With r²SCAN, we obtain for Pd9CuSb2 (P4/mmm) an interband ε2 (3 eV) of 13 and an interband ε2 (5 eV) of 6.1.